WMoSSe3 (space group Cm) / PBE+D3(BJ) / unit cell volume (12 atoms): 229.9 Å³
BaNb2O6 (space group C2/m) / r2SCAN+rVV10 / cell volume (Z = 2): 260.1 Å³ / volume per atom: 14.45 Å³
PuRh2Si2 (space group I4/mmm) / DFT-r2SCAN / unit cell volume (Z = 2): 165.8 Å³ / volume per atom: 16.58 Å³
Sr2Zn7Si (space group P-4m2) / DFT-r2SCAN / volume of the conventional unit cell (Z = 1): 196.6 Å³
ZrRhPdPt (space group Pmmm) / DFT-PBEsol / conventional cell volume (4 atoms): 61.80 Å³
TiNbRu4Al2 (space group P4/mmm) / DFT-r2SCAN / unit cell volume (Z = 1): 113.8 Å³
InAlPAs (space group R3m) / GFN1-xTB (tight binding) / unit cell volume (hexagonal axes): 284.2 Å³ / number of formula units Z: 3 / volume per atom: 23.68 Å³
Sr2SbBr (space group R-3m) / PET-MAD-S 1.6 (machine-learned potential) / unit cell volume (hexagonal axes): 441.7 Å³ / number of formula units Z: 3 / volume per atom: 36.81 Å³
Ba3Zn4 (space group Cmcm) / DFT-r2SCAN / unit cell volume: 866.0 Å³ / number of formula units Z: 4
Mg3Cd (space group P63/mmc) / CHGNet 0.3.0 (machine-learned potential) / unit cell volume (8 atoms): 176.3 Å³
La3Zn3Si (space group Imm2) / DFT-r2SCAN / cell volume: 359.9 Å³ / number of formula units Z: 2
AlSnF5 (space group P21/c) / DFT-r2SCAN / unit cell volume: 376.6 Å³ / number of formula units Z: 4
Sn2MoO4 (space group P21/c) / r2SCAN+rVV10 / unit cell volume (Z = 8): 798.6 Å³
KIrTe2 (space group P-3m1) / DFT-r2SCAN / unit cell volume (4 atoms): 113.0 Å³
Sr2CuO3 (space group Immm) / SevenNet-0 (machine-learned potential) / volume of the unit cell (12 atoms): 178.9 Å³ / volume per atom: 14.91 Å³
Ba3MnO5 (space group I4/mcm) / PBE+U / volume of the conventional unit cell (Z = 4): 638.6 Å³ / volume per atom: 17.74 Å³
MgHgTe2 (space group P-4m2) / BLYP / unit cell volume (4 atoms): 151.1 Å³
LaMoO4 (space group C2/c) / MACE-MPA-0 (machine-learned potential) / unit cell volume (24 atoms): 340.8 Å³
Sb4CuNiC2S4 (space group Cm) / PET-OMat-S (machine-learned potential) / cell volume (Z = 2): 457.1 Å³
Cd3HgS2Se2 (space group R3m) / Stillinger-Weber (force field) / unit cell volume (hexagonal axes, 24 atoms): 631.0 Å³
TaN (space group P63/mmc) / optB86b-vdW / volume of the unit cell (Z = 2): 42.57 Å³
Ti2Se5S (space group Pm) / HSE06+D3 / unit-cell volume: 168.3 Å³ / number of formula units Z: 1
GaBNSb (space group P3m1) / WC / volume of the unit cell: 60.14 Å³ / number of formula units Z: 1
ScGaTa2O8 (space group P-4m2) / DFT-HSE06 / unit cell volume (12 atoms): 151.6 Å³